Computed values

formula & symmetry & functional & result \\
\hline
Sr$_4$As$_2$O & #139 & r2SCAN+rVV10 & electrons per atom (filled shells, As 4s) 1.8; band centre from the valence band top (filled shells, As 4s) -9.04 eV; electrons per atom (filled shells, As 4p) 5.0; band centre from the valence band top (filled shells, As 4p) -0.99 eV; electrons per atom (filled shells, O 2p) 5.4; band centre from the valence band top (filled shells, O 2p) -3.10 eV \\
Na2US3 & C2/m & r2SCAN & electrons per atom (filled shells, U 6d) 2.4; electrons per atom (filled shells, U 5f) 2.9; band centre from the Fermi level (filled shells, U 5f) -1.21 eV; electrons per atom (filled shells, S 3p) 4.7; band centre from the Fermi level (filled shells, S 3p) -3.14 eV \\
Y$_2$Ti$_2$SiO$_9$ & #12 & r2SCAN & electrons per atom (filled shells, Y 4d) 1.1; band centre from the valence band top (filled shells, Y 4d) -2.45 eV; electrons per atom (filled shells, Ti 3d) 1.9; band centre from the valence band top (filled shells, Ti 3d) -3.14 eV; electrons per atom (filled shells, Si 3p) 0.9; band centre from the valence band top (filled shells, Si 3p) -3.86 eV \\
La2PdCu3As4 & P-4m2 & r2SCAN & electrons per atom (filled shells, La 5d) 2.1; electrons per atom (filled shells, La 4f) 0.2; band centre from the Fermi level (filled shells, La 4f) -1.86 eV; electrons per atom (filled shells, Pd 4d) 9.3; band centre from the Fermi level (filled shells, Pd 4d) -3.17 eV; electrons per atom (filled shells, Cu 3d) 9.7 \\
Na$_2$ZnNiF$_6$ & #14 & r2SCAN+U & electrons per atom (filled shells, Zn 3d) 10; band centre from the valence band top (filled shells, Zn 3d) -3.40 eV; electrons per atom (filled shells, Ni 3d) 8.1; band centre from the valence band top (filled shells, Ni 3d) -1.78 eV; electrons per atom (filled shells, F 2p) 5.8; band centre from the valence band top (filled shells, F 2p) -3.04 eV \\
Mn$_2$Co$_{21}$B$_6$ & #225 & r2SCAN & electrons per atom (filled shells, Mn 3d) 5.7; band centre from the Fermi level (filled shells, Mn 3d) -2.28 eV; electrons per atom (filled shells, Co 3d) 7.8; band centre from the Fermi level (filled shells, Co 3d) -2.58 eV; electrons per atom (filled shells, B 2p) 2.9; band centre from the Fermi level (filled shells, B 2p) -4.78 eV \\
CuRhVS$_4$ & #74 & r2SCAN & electrons per atom (filled shells, S 3p) 4.6; band centre from the Fermi level (filled shells, S 3p) -3.77 eV \\
K$_2$PbHgF$_8$ & #10 & r2SCAN & electrons per atom (filled shells, K 3p) 6.0; band centre from the valence band top (filled shells, K 3p) -9.36 eV; electrons per atom (filled shells, Pb 6s) 0.8; band centre from the valence band top (filled shells, Pb 6s) -6.16 eV; electrons per atom (filled shells, Pb 6p) 0.7; band centre from the valence band top (filled shells, Pb 6p) -2.98 eV \\
Sr8BiSb3I4 & R-3m & r2SCAN+rVV10 & electrons per atom (filled shells, Bi 6s) 1.8; band centre from the valence band top (filled shells, Bi 6s) -9.33 eV; electrons per atom (filled shells, Bi 6p) 5.0; band centre from the valence band top (filled shells, Bi 6p) -0.66 eV; electrons per atom (filled shells, Sb 5s) 1.8; band centre from the valence band top (filled shells, Sb 5s) -7.75 eV \\
Sc$_2$HfTiAs$_4$ & #10 & r2SCAN & electrons per atom (filled shells, Sc 3d) 1.9; band centre from the Fermi level (filled shells, Sc 3d) -3.08 eV; electrons per atom (filled shells, Hf 5d) 3.0; electrons per atom (filled shells, Ti 3d) 2.8; band centre from the Fermi level (filled shells, Ti 3d) -2.32 eV; electrons per atom (filled shells, As 4s) 1.6 \\
BiCr2WO8 & Cmmm & r2SCAN+U & electrons per atom (filled shells, W 5d) 3.0; band centre from the Fermi level (filled shells, W 5d) -5.72 eV; electrons per atom (filled shells, O 2p) 4.9; band centre from the Fermi level (filled shells, O 2p) -4.09 eV \\
Ni6AlSi & P4/mmm & r2SCAN & electrons per atom (filled shells, Ni 3d) 8.9; band centre from the Fermi level (filled shells, Ni 3d) -2.14 eV; electrons per atom (filled shells, Al 3p) 2.4; band centre from the Fermi level (filled shells, Al 3p) -4.37 eV; electrons per atom (filled shells, Si 3p) 3.0; band centre from the Fermi level (filled shells, Si 3p) -5.10 eV \\
Ta$_2$Nb$_4$C$_3$As$_3$ & #15 & r2SCAN & electrons per atom (filled shells, Ta 5d) 3.9; electrons per atom (filled shells, Nb 4d) 4.1; band centre from the Fermi level (filled shells, Nb 4d) -3.80 eV; electrons per atom (filled shells, C 2p) 3.2; band centre from the Fermi level (filled shells, C 2p) -4.92 eV; electrons per atom (filled shells, As 4s) 1.5 \\
Sc$_4$Ni$_2$CuGa & #166 & r2SCAN & electrons per atom (filled shells, Sc 3d) 1.9; band centre from the Fermi level (filled shells, Sc 3d) -2.04 eV; electrons per atom (filled shells, Ni 3d) 8.9; band centre from the Fermi level (filled shells, Ni 3d) -1.98 eV; electrons per atom (filled shells, Cu 3d) 9.7; band centre from the Fermi level (filled shells, Cu 3d) -3.54 eV \\
LaPtZn$_2$Ga & #44 & r2SCAN & electrons per atom (filled shells, Zn 3d) 9.9; band centre from the Fermi level (filled shells, Zn 3d) -7.39 eV; electrons per atom (filled shells, Ga 4s) 1.4; band centre from the Fermi level (filled shells, Ga 4s) -6.49 eV; electrons per atom (filled shells, Ga 4p) 2.7; band centre from the Fermi level (filled shells, Ga 4p) -2.89 eV \\
Au$_3$Ga$_2$Sn & #51 & r2SCAN & electrons per atom (filled shells, Sn 5s) 1.7; band centre from the Fermi level (filled shells, Sn 5s) -6.78 eV; electrons per atom (filled shells, Sn 5p) 2.4; band centre from the Fermi level (filled shells, Sn 5p) -3.27 eV \\